Calculations on BaLuF5 in P4/nbm with r²SCAN yield a cell volume V of 192.9 Å³ and a number of formula units Z of 2. Calculations on marcasite-type RuAs2 in Pnnm with vdW-DF-cx yield a conventional cell volume (6 atoms) of 99.96 Å³. Calculations on Sn(OH)Br in P21/c with r2SCAN+rVV10 yield a conventional cell volume (Z = 16) of 1247 Å³. With PBE+U, we obtain for Gd4Co4Ge7 in I4/mmm a unit cell volume of 1041 Å³ and a number of formula units Z of 4. With MACE-MPA-0 (machine-learned potential), we obtain for SnCSi2O8 in Cmmm a volume of the conventional unit cell (24 atoms) of 225.1 Å³. With SCAN, we obtain for DyAs in Fm-3m a cell volume (8 atoms) of 192.6 Å³. Calculations on FeTi2S4 in F-43m with GGA-PBEsol yield a unit cell volume (56 atoms) of 962.1 Å³. Calculations on PtNi3Si4 in Pm with GGA-PBE yield a unit cell volume (Z = 1) of 104.7 Å³. Calculations on Sn3O2F2 in Pbcn with r2SCAN+rVV10 yield a unit-cell volume (28 atoms) of 483.8 Å³. Calculations on Ta2In2C in R-3m with r²SCAN yield a unit-cell volume (hexagonal axes, Z = 3) of 256.9 Å³. Calculations on CsHf2N3 in P-3m1 with mBEEF yield a unit cell volume of 90.70 Å³ and a number of formula units Z of 1. With GGA-PBEsol, we obtain for Mg2CdZnS4 in P3m1 a unit cell volume of 177.8 Å³ and a number of formula units Z of 1. Calculations on layered perovskite Li2La2Ti3O10 with r²SCAN yield a volume of the unit cell (34 atoms) of 391.0 Å³. Calculations on BeAg2SiS4 in I-42m with r²SCAN yield a unit cell volume of 306.1 Å³ and a number of formula units Z of 2. Calculations on Ti3W3C4 in P3m1 with r²SCAN yield a volume of the unit cell (10 atoms) of 122.3 Å³ and a volume per atom of 12.23 Å³. Calculations on Ge4ScBi3Te10 in Pm with GGA-PBEsol yield a unit cell volume (18 atoms) of 551.5 Å³.